crystal; space group; functional; result
CaLa8Ir4; C2/m; r2SCAN meta-GGA; "second-order elastic constant C11 53.2 GPa; second-order elastic constant C12 26.9 GPa; second-order elastic constant C13 20.3 GPa; second-order elastic constant C22 72.5 GPa; second-order elastic constant C23 29.6 GPa; second-order elastic constant C33 46.4 GPa"
CaNi6Ga4; P-6m2; r2SCAN meta-GGA; "second-order elastic constant C11 198 GPa; second-order elastic constant C12 113 GPa; second-order elastic constant C13 107 GPa; second-order elastic constant C33 195 GPa; second-order elastic constant C44 60.9 GPa"
Na5Er4Si4O16F; I-4; r2SCAN meta-GGA; "second-order elastic constant C11 196 GPa; second-order elastic constant C12 89.2 GPa; second-order elastic constant C13 76.6 GPa; second-order elastic constant C33 234 GPa; second-order elastic constant C44 57.5 GPa; second-order elastic constant C66 53.3 GPa"
La2PtAu; P21/m; r2SCAN meta-GGA; "second-order elastic constant C44 24.9 GPa; second-order elastic constant C55 14.3 GPa; second-order elastic constant C66 27.0 GPa; second-order elastic constant C15 6.3 GPa; second-order elastic constant C25 2.7 GPa; second-order elastic constant C35 -7.4 GPa"
Nb6O13; C2/m; r2SCAN meta-GGA; "second-order elastic constant C11 256 GPa; second-order elastic constant C12 194 GPa; second-order elastic constant C13 88.3 GPa; second-order elastic constant C22 301 GPa; second-order elastic constant C23 91.9 GPa; second-order elastic constant C33 291 GPa"
VFeRhPt; Pmmm; r2SCAN meta-GGA; "second-order elastic constant C44 190 GPa; second-order elastic constant C55 157 GPa; second-order elastic constant C66 147 GPa"
CuPtS2; Pmna; r2SCAN meta-GGA; "second-order elastic constant C11 251 GPa; second-order elastic constant C12 86.6 GPa; second-order elastic constant C13 94.6 GPa; second-order elastic constant C22 102 GPa; second-order elastic constant C23 92.0 GPa; second-order elastic constant C33 118 GPa"
La6Bi5Se; C2/m; r²SCAN+rVV10; "second-order elastic constant C11 96.5 GPa; second-order elastic constant C12 29.0 GPa; second-order elastic constant C13 42.3 GPa; second-order elastic constant C22 96.5 GPa; second-order elastic constant C23 42.5 GPa; second-order elastic constant C33 83.0 GPa"